Simulation summary

According to r2SCAN, CuNiSe4 in C2/m, #12 has a states at the Fermi level per eV per atom of its element (Cu 3d) of 0.18, a states at the Fermi level per eV per atom of its element (Ni 3d) of 0.42 and a states at the Fermi level per eV per atom of its element (Se 4p) of 0.38.

According to r2SCAN+rVV10, the Cs6GaSb3(1 0 -1) surface in P21/m, #11 (top layer Cs, then 2 Cs, Sb, Cs and 2 Sb) has a surface energy of 0.24 J/m².

At the HSE06 level, C31H16BF13N2 in P1, #1 shows a calculated band gap of 2.04 eV.

At the r2SCAN level, Ra2CrH6 in Fm-3m, #225 shows a states at Fermi level with spin-orbit coupling of 0.31 per eV per atom.

According to HSE06+D3, C8H20Cu2I2N4S4 in P-1, #2 has a longest distance from Cu to its first shell of neighbours of 2.301 Å.

At the HSE06 level, MgVO3 in Cmcm, #63 (under uniaxial strain of -3% in the [001] direction) shows a longest distance from V to its first shell of neighbours of 1.638 Å and a mean transverse strain of 0.663 %.

At the PBEsol+D3(BJ) level, a Se_As center (site 7 of 7) in InGa5AlAs7 in Cm, #8 (1 out of 21) (remark: doubtful: it includes the strain energy of another functional's geometry) shows a substitution energy of 0.38 eV.

According to r2SCAN + spin-orbit coupling, Cr3Rh3Ir2 in Immm, #71 has a magnetic anisotropy constant of 10.0 MJ/m³, a magnetic anisotropy energy of 2.3 meV per magnetic atom, a magnetic anisotropy field of 120 T, a magnetic hardness parameter of 17.53, a bound on the energy product of 8 kJ/m³ and a spin magnetisation of 0.20 T.

At the r2SCAN level, La2AgSn in P21/m, #11 shows an elastic constant (C44) of 37.1 GPa, an elastic constant (C55) of 18.2 GPa, an elastic constant (C66) of 27.7 GPa, an elastic constant (C15) of 3.7 GPa, an elastic constant (C25) of -1.5 GPa and an elastic constant (C35) of -1.1 GPa.

According to r2SCAN, Sc2ZnGe2 in P4/mbm has a shear modulus of 60.5 GPa, a Young's modulus of 150 GPa, a Poisson ratio of 0.24, a density of 5.51 g/cm³, a hydrostatic bulk modulus of 94.5 GPa and a universal anisotropy index of 0.71.

At the r2SCAN+rVV10 level, cubic PrB6(111) deposited on trigonal GaPO4(0001) (remark: this method failed a lab check: work of separation) shows a work of separation of 1.50 J/m².

At the HSE06 level, Cs2V2Br5Cl in Amm2, #38 (remark: not the ground state) shows a magnetic moment of 0.60 μB per atom.